formula, space group, system, theory, remark, result
PtF4, Fdd2, Tm on Pt's site, r²SCAN with HSE06 band edges, further charges may be stable, "ZPL energy for electron capture by the 0 charge state 1.99 eV; lattice relaxation energy for electron capture by the 0 charge state 0.82 eV; mean phonon energy ħω for electron capture at q = 0 33 meV; lower bound on the electron–phonon coupling strength (Huang–Rhys S) for electron capture at defect charge 0 25.0; classical nonradiative multiphonon (NMP) barrier for electron capture in charge state 0 0.41 eV; free-to-bound emission peak (radiative electron capture, initial q = 0) 1.16 eV"
olivine-type Ca2SiSe4, -, "Li_Ca, Wyckoff site 4c, atomic coordinates 0.23, 0.25, 0.48", r²SCAN+rVV10 with HSE06 band edges, further charges may be stable, "ZPL energy for electron capture by the 0 charge state 2.64 eV; lattice relaxation energy for electron capture by the 0 charge state 0.63 eV; mean phonon energy ħω for electron capture at q = 0 28 meV; lower bound on the electron–phonon coupling strength (Huang–Rhys S) for electron capture at defect charge 0 22.9; classical nonradiative multiphonon (NMP) barrier for electron capture in charge state 0 1.59 eV; free-to-bound emission peak (radiative electron capture, initial q = 0) 2.01 eV"
ordered MgSn0.5Ge0.5N2, Pmn21, "V_N, position 2a, x/a = 0, y/b = 0.36, z/c = 0.11", r²SCAN with HSE06 band edges, -, "zero-phonon line energy E_ZPL for capture of a hole by the defect with charge 0 2.36 eV; Franck–Condon shift for hole capture at charge 0 0.51 eV; ⟨ħω⟩ (h⁺ capture, initial q = 0) 55 meV; Huang–Rhys factor (lower bound) for hole capture in the 0 charge state 9.4; ΔE_b (classical, nonradiative hole capture, q = 0) 1.66 eV; PL peak position for radiative hole capture by the 0 charge state 1.85 eV"
β-gallium selenide, -, Br_Se, r²SCAN+rVV10 with HSE06 band edges, -, "zero-phonon line energy E_ZPL for capture of a hole by the defect with charge 0 1.24 eV; Franck–Condon shift for hole capture at charge 0 0.69 eV; ⟨ħω⟩ (h⁺ capture, initial q = 0) 15 meV; Huang–Rhys factor (lower bound) for hole capture in the 0 charge state 45.6; ΔE_b (classical, nonradiative hole capture, q = 0) 0.11 eV; PL peak position for radiative hole capture by the 0 charge state 0.55 eV"
wurtzite zinc oxide, -, Mn_Zn, HSE06, -, ZPL energy for electron capture by the +1 charge state 1.49 eV; lattice relaxation energy for electron capture by the +1 charge state 1.25 eV; mean phonon energy ħω for electron capture at q = +1 71 meV; lower bound on the electron–phonon coupling strength (Huang–Rhys S) for electron capture at defect charge +1 17.6; classical nonradiative multiphonon (NMP) barrier for electron capture in charge state +1 0.01 eV
CaGeSiO5, C2/c, Ca_Ge, r²SCAN with HSE06 band edges, -, "ZPL energy for electron capture by the -1 charge state 3.41 eV; lattice relaxation energy for electron capture by the -1 charge state 1.24 eV; mean phonon energy ħω for electron capture at q = -1 72 meV; lower bound on the electron–phonon coupling strength (Huang–Rhys S) for electron capture at defect charge -1 17.1; classical nonradiative multiphonon (NMP) barrier for electron capture in charge state -1 0.95 eV; free-to-bound emission peak (radiative electron capture, initial q = -1) 2.17 eV"
zircon-type ScVO4, I41/amd, interstitial O, r²SCAN with HSE06 band edges, -, "zero-phonon line energy E_ZPL for capture of a hole by the defect with charge -2 2.54 eV; Franck–Condon shift for hole capture at charge -2 1.24 eV; ⟨ħω⟩ (h⁺ capture, initial q = -2) 46 meV; Huang–Rhys factor (lower bound) for hole capture in the -2 charge state 27.2; ΔE_b (classical, nonradiative hole capture, q = -2) 0.34 eV; PL peak position for radiative hole capture by the -2 charge state 1.30 eV"
Mg3(BO3)2, Pnnm, "Cl on O's site, site 8h at 0.2 0.7 0.36", r²SCAN with HSE06 band edges, -, "zero-phonon line energy E_ZPL for capture of a hole by the defect with charge -1 4.78 eV; Franck–Condon shift for hole capture at charge -1 1.99 eV; ⟨ħω⟩ (h⁺ capture, initial q = -1) 114 meV; Huang–Rhys factor (lower bound) for hole capture in the -1 charge state 17.4; ΔE_b (classical, nonradiative hole capture, q = -1) 0.98 eV; PL peak position for radiative hole capture by the -1 charge state 2.79 eV"
orthorhombic lanthanum yttrium oxide, Pnma, Zr_La, r²SCAN with HSE06 band edges, -, "zero-phonon line energy E_ZPL for capture of a hole by the defect with charge 0 4.95 eV; Franck–Condon shift for hole capture at charge 0 1.22 eV; ⟨ħω⟩ (h⁺ capture, initial q = 0) 54 meV; Huang–Rhys factor (lower bound) for hole capture in the 0 charge state 22.4; ΔE_b (classical, nonradiative hole capture, q = 0) 2.87 eV; PL peak position for radiative hole capture by the 0 charge state 3.74 eV"
MgP2, P43212, "Si_P, Wyckoff position 8b at (0.2, 0.72, 0.44)", r²SCAN with HSE06 band edges, -, "zero-phonon line energy E_ZPL for capture of a hole by the defect with charge -1 1.18 eV; Franck–Condon shift for hole capture at charge -1 0.22 eV; ⟨ħω⟩ (h⁺ capture, initial q = -1) 34 meV; Huang–Rhys factor (lower bound) for hole capture in the -1 charge state 6.5; ΔE_b (classical, nonradiative hole capture, q = -1) 1.06 eV; PL peak position for radiative hole capture by the -1 charge state 0.96 eV"
CaFe2O4-type magnesium aluminate, -, "N_O, Wyckoff site 4c, atomic coordinates 0.3, 0.25, 0.83", r²SCAN with HSE06 band edges, -, "ZPL energy for electron capture by the 0 charge state 4.99 eV; lattice relaxation energy for electron capture by the 0 charge state 1.60 eV; mean phonon energy ħω for electron capture at q = 0 78 meV; lower bound on the electron–phonon coupling strength (Huang–Rhys S) for electron capture at defect charge 0 20.5; free-to-bound emission peak (radiative electron capture, initial q = 0) 3.39 eV"
BaPd(SO4)2, C2/m, "N_O, crystallographic position 8j, x/a = 0.0, y/b = 0.26, z/c = 0.31", r²SCAN with HSE06 band edges, -, "zero-phonon line energy E_ZPL for capture of a hole by the defect with charge -1 2.51 eV; Franck–Condon shift for hole capture at charge -1 0.84 eV; ⟨ħω⟩ (h⁺ capture, initial q = -1) 88 meV; Huang–Rhys factor (lower bound) for hole capture in the -1 charge state 9.6; ΔE_b (classical, nonradiative hole capture, q = -1) 0.83 eV; PL peak position for radiative hole capture by the -1 charge state 1.67 eV"
BaZn2(AsO4)2, P21/c, "Cr_Zn, at (0.08, 0.69, 0.06) on a 4e lattice site", r²SCAN with HSE06 band edges, further charges may be stable, "ZPL energy for electron capture by the +2 charge state 3.19 eV; lattice relaxation energy for electron capture by the +2 charge state 1.32 eV; mean phonon energy ħω for electron capture at q = +2 84 meV; classical nonradiative multiphonon (NMP) barrier for electron capture in charge state +2 0.66 eV; free-to-bound emission peak (radiative electron capture, initial q = +2) 1.87 eV; emission FWHM at room temperature for electron capture in charge state +2 0.81 eV"
kieserite (MgSO4·H2O), -, Li_Mg, r²SCAN with HSE06 band edges, further charges may be stable, "ZPL energy for electron capture by the 0 charge state 5.65 eV; lattice relaxation energy for electron capture by the 0 charge state 1.42 eV; mean phonon energy ħω for electron capture at q = 0 102 meV; lower bound on the electron–phonon coupling strength (Huang–Rhys S) for electron capture at defect charge 0 14.0; classical nonradiative multiphonon (NMP) barrier for electron capture in charge state 0 3.15 eV; free-to-bound emission peak (radiative electron capture, initial q = 0) 4.23 eV"
GaTeCl, Pnnm, Cl_Te, r²SCAN+rVV10 with HSE06 band edges, -, ZPL energy for electron capture by the 0 charge state 1.53 eV; lattice relaxation energy for electron capture by the 0 charge state 1.47 eV; mean phonon energy ħω for electron capture at q = 0 11 meV; lower bound on the electron–phonon coupling strength (Huang–Rhys S) for electron capture at defect charge 0 129.4; classical nonradiative multiphonon (NMP) barrier for electron capture in charge state 0 0.00 eV
Y3CuGeS7, P63, V_Y, r²SCAN with HSE06 band edges, -, "ZPL energy for electron capture by the -2 charge state 1.51 eV; lattice relaxation energy for electron capture by the -2 charge state 0.37 eV; mean phonon energy ħω for electron capture at q = -2 24 meV; lower bound on the electron–phonon coupling strength (Huang–Rhys S) for electron capture at defect charge -2 15.5; classical nonradiative multiphonon (NMP) barrier for electron capture in charge state -2 0.87 eV; free-to-bound emission peak (radiative electron capture, initial q = -2) 1.14 eV"
indium gallium zinc oxide, R3m, vanadium incorporated on the Ga sublattice, r²SCAN with HSE06 band edges, -, "zero-phonon line energy E_ZPL for capture of a hole by the defect with charge +1 1.70 eV; Franck–Condon shift for hole capture at charge +1 0.77 eV; ⟨ħω⟩ (h⁺ capture, initial q = +1) 76 meV; Huang–Rhys factor (lower bound) for hole capture in the +1 charge state 10.2; ΔE_b (classical, nonradiative hole capture, q = +1) 0.28 eV; PL peak position for radiative hole capture by the +1 charge state 0.93 eV"
ScInTe3, Cmc21, In_i, r²SCAN+rVV10 with HSE06 band edges, further charges may be stable, "ZPL energy for electron capture by the +2 charge state 0.95 eV; lattice relaxation energy for electron capture by the +2 charge state 0.13 eV; mean phonon energy ħω for electron capture at q = +2 17 meV; lower bound on the electron–phonon coupling strength (Huang–Rhys S) for electron capture at defect charge +2 7.5; classical nonradiative multiphonon (NMP) barrier for electron capture in charge state +2 1.32 eV; free-to-bound emission peak (radiative electron capture, initial q = +2) 0.82 eV"
Ba2VN3, Cmce, vanadium self-interstitial, r²SCAN with HSE06 band edges, further charges may be stable, "zero-phonon line energy E_ZPL for capture of a hole by the defect with charge +2 1.23 eV; Franck–Condon shift for hole capture at charge +2 0.45 eV; ⟨ħω⟩ (h⁺ capture, initial q = +2) 71 meV; Huang–Rhys factor (lower bound) for hole capture in the +2 charge state 6.4; PL peak position for radiative hole capture by the +2 charge state 0.78 eV"
Ca4GeN4, P21/c, N_i, r²SCAN with HSE06 band edges, -, "zero-phonon line energy E_ZPL for capture of a hole by the defect with charge 0 1.28 eV; Franck–Condon shift for hole capture at charge 0 0.71 eV; ⟨ħω⟩ (h⁺ capture, initial q = 0) 67 meV; Huang–Rhys factor (lower bound) for hole capture in the 0 charge state 10.5; ΔE_b (classical, nonradiative hole capture, q = 0) 0.12 eV; PL peak position for radiative hole capture by the 0 charge state 0.58 eV"
hexagonal perovskite Ba5Ta4O15, -, O_i, r²SCAN with HSE06 band edges, -, "ZPL energy for electron capture by the +1 charge state 3.38 eV; lattice relaxation energy for electron capture by the +1 charge state 1.49 eV; mean phonon energy ħω for electron capture at q = +1 57 meV; lower bound on the electron–phonon coupling strength (Huang–Rhys S) for electron capture at defect charge +1 26.2; classical nonradiative multiphonon (NMP) barrier for electron capture in charge state +1 0.59 eV; free-to-bound emission peak (radiative electron capture, initial q = +1) 1.88 eV"
HfOS, P213, interstitial O, r²SCAN with HSE06 band edges, -, zero-phonon line energy E_ZPL for capture of a hole by the defect with charge -2 2.57 eV; Franck–Condon shift for hole capture at charge -2 1.37 eV; emission FWHM at room temperature for hole capture in charge state -2 0.66 eV
ZnTi(BO3)2, P21/c, V_Ti, r²SCAN with HSE06 band edges, -, "ZPL energy for electron capture by the -3 charge state 2.12 eV; lattice relaxation energy for electron capture by the -3 charge state 1.16 eV; mean phonon energy ħω for electron capture at q = -3 99 meV; classical nonradiative multiphonon (NMP) barrier for electron capture in charge state -3 0.20 eV; free-to-bound emission peak (radiative electron capture, initial q = -3) 0.96 eV; emission FWHM at room temperature for electron capture in charge state -3 0.82 eV"
Ag3Sn2Si3P6, I-43m, S_P, r²SCAN with HSE06 band edges, -, zero-phonon line energy E_ZPL for capture of a hole by the defect with charge 0 0.31 eV; Franck–Condon shift for hole capture at charge 0 0.08 eV; PL peak position for radiative hole capture by the 0 charge state 0.23 eV; emission FWHM at room temperature for hole capture in charge state 0 0.15 eV